Simulation summary

## LaPdGe2Si (I4mm)
DFT-r2SCAN results
lowest zone-center optical phonon frequency (negative if imaginary): 95.32 1/cm

## La2YRhAl3Si2 (Amm2)
DFT-r2SCAN results
electronic DOS at the Fermi energy: 0.33 per eV per atom

## PuSnO (P4/nmm)
DFT-r2SCAN results
energy above the ground-state hull: 0.0 meV/atom
E_coh per atom: 5.22 eV atom⁻¹
volumetric mass density: 9.96 g/cc
ΔH_f (incl. SOC): -2.107 eV atom⁻¹

## Y2Cu2Ag (P4/mbm)
DFT-r2SCAN results
electronic DOS at the Fermi energy: 0.85 per eV per atom

## Sr2Au4Al3Ge (P-4m2)
DFT-r2SCAN results
spectral reflectance R(λ) at 450 nm: 64 %
spectral reflectance R(λ) at 550 nm: 70 %
spectral reflectance R(λ) at 633 nm: 74 %
spectral reflectance R(λ) at 650 nm: 75 %

## BeCN2 (I-42d), V_{N} center, in equilibrium with the phases into which the crystal would decompose
r2SCAN with HSE06 band edges results
remark: further charges may be stable
defect formation energy with E_F halfway between the VBM and CBM: 2.68 eV

## ordered Mg0.25Cd0.5Hg0.25Se (Pmm2)
DFT-r2SCAN results
lowest zone-center optical phonon frequency (negative if imaginary): 24.50 1/cm
directionally averaged lattice thermal conductivity κ_L at 300 K: 1.627 W/mK
mean phonon thermal conductivity κ_ph at 300 K, excluding phonon-isotope scattering: 1.644 W/mK

## ZrNiCuAl (P-6m2), Ti_{Zr} center (8-fold site), 1 in 8
PBEsol+DMFT results
largest long-lived d-shell local moment in the paramagnetic state: 0.228 μB
largest instantaneous d-shell magnetic moment: 1.647 μB

## Mg5Ga (Amm2)
DFT-r2SCAN results
partial DOS of Ga 4s states at E_F per eV and Ga atom: 0.10
partial DOS of Ga 4p states at E_F per eV and Ga atom: 0.47

## Sc4Pd5Ag (P4/mmm)
DFT-r2SCAN results
rigidity modulus: 27.0 GPa
elastic modulus: 75.3 GPa
transverse contraction ratio: 0.39
volumetric mass density: 7.82 g/cc
bulk modulus (K): 113 GPa
universal anisotropy index A^U: 5.6

## Ca2Pd3In (R-3m)
MS-B86bl results
atomic volume: 20.5 Å3/atom

## Cu2In2SiS6 (Cc), holes
r2SCAN+SOC results
remark: The undoped crystal's own electrons and holes change the coefficient by 10 μV/K or more up to 10¹⁸ per cm³ at 600 K and up to 10¹⁹ at 900 K, and the second set's often at heavier doping and lower temperature too. Those values, of which some even have their sign reversed, hang on the gap, and on giving electrons and holes the same relaxation time. r2SCAN usually makes a gap too narrow. HSE06 gives these bands a gap of 1.69 eV
highest power factor normalised by the relaxation time at 300 K: 9.2 ×10¹⁰ W/(m K² s)
highest power factor normalised by the relaxation time at 600 K: 17 ×10¹⁰ W/(m K² s)
highest power factor normalised by the relaxation time at 900 K: 20 ×10¹⁰ W/(m K² s)